DFT results

* C in Al5Ga31N36: VASP (PBE+U) defect level above the VBM 0.9509 eV, photoluminescence (PL) transition energy 2.22 eV, radiative electron-capture coefficient Cn 0.433 10⁻¹³ cm³/s
* Ca-doped GaN: VASP (PBE) defect level above the VBM 0.3835 eV, log₁₀ of the hole capture coefficient Cp -5.55 cm³/s, DLTS T_max 171 K, radiative electron-capture coefficient Cn 1.55 10⁻¹³ cm³/s
* 1000 nm Ga17In19N36 layer (doping level 2E17/cm³) containing Cd impurities: VASP (PBE) defect level above the VBM 0.2087 eV, log10 of the nonradiative SRH lifetime -4.73 s, solar cell efficiency 23.4 %
* Hg in 1000 nm of Ga16In20N36, doped to 1e18 cm⁻³: HSE06 with charge correction, band edges from PBE+U corrected to HSE06 defect level above the VBM 0.7062 eV
* Al6Ga30N36:(Ba–S): VASP (PBE+U) defect level above the VBM 1.091 eV, DLTS T_max 562 K, photoluminescence (PL) transition energy 2.01 eV, radiative electron-capture coefficient Cn 0.589 10⁻¹³ cm³/s
* Mg-doped Al10Ga26N36: VASP (PBE) defect level above the VBM 0.1994 eV, h⁺ capture barrier 0.0726 eV, DLTS T_max 93.4 K, radiative electron-capture coefficient Cn 3.45 10⁻¹³ cm³/s
* C–Si in Al24Ga12N36: VASP (PBE+U) defect level above the VBM 0.7196 eV, h⁺ capture barrier 0.0380 eV, DLTS T_max 349 K, radiative electron-capture coefficient Cn 3.20 10⁻¹³ cm³/s
* Sr in 400 nm of Ga20In16N36, doped to 3e16 cm⁻³: VASP (PBE+U) defect level above the VBM 0.7507 eV, open-circuit voltage (VOC) 1.28 V, solar cell efficiency 9.46 %
* (Ca, P) defect pair in the Ga18In18N36 layer (d = 8 nm): VASP (HSE06 on PBE+U geometries) defect level above the VBM 0.8171 eV, log10 of the nonradiative SRH lifetime -8.91 s, IQE (1000 A/cm²) 8.27 %
* Hg in Al18Ga18N36: HSE06 with charge correction, and PBE+U band edges corrected to HSE06 defect level above the VBM 1.160 eV
* 700 nm Ga19In17N36 layer (doping level 1E17/cm³) containing C impurities: VASP (PBE) defect level above the VBM 0.4208 eV, solar cell efficiency 20.3 %
* Sr-doped AlN: VASP (PBE+U) defect level above the VBM 1.495 eV, log₁₀ of the hole capture coefficient Cp -9.81 cm³/s, photoluminescence (PL) transition energy 3.49 eV, radiative electron-capture coefficient Cn 0.163 10⁻¹³ cm³/s
* Ca in Al6Ga30N36: VASP (PBE+U) defect level above the VBM 0.7997 eV, log₁₀ of the hole capture coefficient Cp -5.93 cm³/s, photoluminescence (PL) transition energy 2.32 eV, radiative electron-capture coefficient Cn 0.165 10⁻¹³ cm³/s
* C in 4 nm of Ga18In18N36: VASP (PBE+U) defect level above the VBM 0.7935 eV, log10 of the nonradiative SRH lifetime -7.15 s, IQE (1000 A/cm²) 35.6 %
* Ba in 6 nm of Ga24In12N36: HSE06 with charge correction, with the valence edge from PBE+U shifted to HSE06 defect level above the VBM 1.072 eV
* As in Ga32In4N36: VASP (PBE+U) defect level above the VBM 0.1578 eV, h⁺ capture barrier 0.00232 eV, DLTS T_max 77.2 K, radiative electron-capture coefficient Cn 6.52 10⁻¹³ cm³/s